Computed values

orthorhombic lutetium molybdate | r2SCAN meta-GGA (remark: with most of the surface rearranged) | weighted surface energy of the Wulff shape: 0.51 J m⁻² | Wulff area fraction of the main facet family: 41 % | flatness of the equilibrium crystal habit: 1.3 | elongation of the equilibrium crystal shape: 1.1 | formation energy ΔE_f for a 5 nm crystallite: -2.614 eV per atom
Dy3Lu2Te7 [C2/m] | r2SCAN meta-GGA | weighted surface energy of the Wulff shape: 0.44 J m⁻² | Wulff area fraction of the main facet family: 57 % | flatness of the equilibrium crystal habit: 1.073 | elongation of the equilibrium crystal shape: 1.03 | sphericity of the Wulff shape: 0.85 | formation energy ΔE_f for a 5 nm crystallite: -1.455 eV per atom